According to r²SCAN, Ti2Rh6B [Fm-3m] has a titanium 3d density of states at the Fermi energy per eV per titanium atom of 0.20, a rhodium 4d density of states at the Fermi energy per eV per rhodium atom of 0.71 and a boron 2p density of states at the Fermi energy per eV per boron atom of 0.073.
At the r²SCAN level, ScZn2Si2 [C2/m] (remark: metallic, and in good metals electrons carry most of the heat) shows a Pugh ratio (K/G) of 1.80, a longitudinal wave velocity of 5.76 km/s, a shear wave velocity of 3.26 km/s, a mean acoustic wave velocity of 3.62 km/s, a Debye characteristic temperature of 421 K and a κL,min of 1.0 W/mK.
At the r²SCAN shifted to the HSE06 gap level, Ba2ScNpO6 [C2/m] shows an energy at which direct absorption first reaches 1 per micrometre of 3.15 eV, a computed absorption threshold measured from the band-gap energy of 0.38 eV, an energy at which direct absorption first reaches 10 per micrometre of 5.15 eV, a direct-transition absorption coefficient α(589 nm) of 0.00 per μm and a limiting efficiency of a 0.5-micrometre-thick solar cell based on the direct absorption spectrum of 3.5 %.
According to LDA, MgBi2O4 [C2/m] has a computed VBM–CBM gap of 1.65 eV.